Calculated properties

When Hf1 Nb1 Ni14 (space group P4/mmm, no. 123) is calculated with DFT-r2SCAN, the size of the Nb NMR quadrupolar coupling CQ is 3.38 MHz and the highest nuclear quadrupole resonance frequency of niobium is 0.542 MHz.
We ran r²SCAN with HSE06 band edges on an oxygen vacancy in Ba3 Nb2 O18 P4 (space group P-1, no. 2) (site 2i at 0.05 0.19 0.22) (remark: further charges may be stable) and found that its ZPL (h⁺ capture at q = +1) is 3.00 eV, its lattice relaxation energy for hole capture by the +1 charge state is 1.26 eV, its mean phonon energy Eph for capture of a hole by the +1 charge state is 85 meV, its classical activation barrier to radiationless hole capture at a centre of charge +1 is 0.60 eV, its luminescence peak if a centre of charge +1 captures a hole radiatively is 1.73 eV and its spectral width of the emission at T = 300 K (h⁺ capture, initial q = +1) is 0.80 eV.
We ran r²SCAN+rVV10 with HSE06 band edges on substitutional chromium on the aluminum site in ordered AgAlTe₁.₅S₀.₅ (space group C2, no. 5) and found that its (+/0) thermodynamic transition level above the valence band edge is 0.41 eV, its (+/0) thermodynamic transition level below the conduction band edge is 1.74 eV, its (0/−) thermodynamic transition level above the valence band edge is 1.20 eV, its (0/−) thermodynamic transition level below the conduction band edge is 0.95 eV, its (−/2−) thermodynamic transition level above the valence band edge is 2.06 eV and its (−/2−) thermodynamic transition level below the conduction band edge is 0.09 eV.
When electrons in the conduction band of Mg1 O3 Zr1 (space group R-3, no. 148) is calculated with HSE06+SOC, the (PF/τ)_max (300 K) is 32 ×10¹⁰ W/(m K² s), the (PF/τ)_max (600 K) is 38 ×10¹⁰ W/(m K² s) and the (PF/τ)_max (900 K) is 40 ×10¹⁰ W/(m K² s).